DFT results

crystal & symmetry & measured & theory & remark & result \\
\hline
Li3Tb2ErSe6 & C2/m & - & r²SCAN & 4f levels left out & energy above hull 0.0 meV/atom; density 5.87 g/cm³ \\
PuCeK$_{2}$O$_{4}$ & P2/m & - & r²SCAN+U & - & energy above hull 0.0 meV/atom; density 6.18 g/cm³ \\
H & Pa$\bar{3}$ & H2 (hexagonal, P63/mmc): density 0.089 g/cm³; H2 (solid, P63/mmc): cohesive energy 2.25 eV per atom (heat of atomization at melting point) & r²SCAN+rVV10 & - & energy above hull 0.0 meV/atom; cohesive energy 2.34 eV/atom; density 0.14 g/cm³ \\
Mg$_{2}$GeS$_{4}$ & I$\bar{4}$2m & - & r²SCAN & - & energy above hull 58 meV/atom; cohesive energy 3.84 eV/atom; density 2.46 g/cm³ \\
GaYBaS$_{4}$ & P2$_{1}$/m & - & r²SCAN+rVV10 & - & energy above hull 58 meV/atom; cohesive energy 5.03 eV/atom; density 4.11 g/cm³ \\
Al$_{2}$Te$_{5}$ & I4/m & - & r²SCAN+rVV10 & - & energy above hull 0.0 meV/atom; cohesive energy 3.24 eV/atom; density 5.16 g/cm³; formation energy with spin-orbit coupling -0.377 eV/atom \\
Cr$_{3}$MgCaNa$_{3}$Si$_{8}$O$_{24}$ & P2 & - & r²SCAN+U & - & energy above hull 1 meV/atom; density 3.51 g/cm³ \\
MoFe$_{4}$Sr$_{5}$O$_{15}$ & C2/m & - & r²SCAN+U & - & energy above hull 11 meV/atom; density 5.56 g/cm³ \\